Compound  Symmetry  System  Method  Bulk modulus [GPa]
CsMg$_2$Cd$_2$As$_3$  P$\bar{4}$m2  -  DFT (r2SCAN)  30
FeCo$_4$Ni$_2$Pd  Pm  -  EAM (force field)  163
TiHfWC$_3$  Imm2  -  PET-OMAD-S (machine-learned potential)  269
Ca$_2$Zn$_6$In  P$\bar{3}$m1  -  DFT (r2SCAN)  58
MnSn$_2$O$_6$  P4$_2$/mnm  -  r²SCAN+U  216
GdRh  Pm$\bar{3}$m  -  DFT (r2SCAN)  109
half-Heusler HfIrBi  -  -  DFT (r2SCAN)  151
MgNiGa  I4mm  -  DFT (PBEsol)  88
BaGa$_2$Si$_2$O$_8$  C2/c  -  DFT (r2SCAN)  83
CuPbSeF  P4/nmm  -  DFT (PBEsol)  73
YInOSe$_2$  P4/nmm  -  hybrid DFT (HSE06)  77
PdSb$_3$  Im$\bar{3}$  -  r²SCAN+rVV10  80
Bi2GeO5  Cmc21  -  DFT (r2SCAN)  67
Rb$_2$GeSb$_2$  Ibam  -  hybrid DFT (HSE06)  16
RbCdCl$_2$Br  P4/mmm  on the lattice of CsCdCl2Br  BLYP  20
BeCd$_3$S$_2$Te$_2$  R3m  -  MACE-MPA-0 (machine-learned potential)  47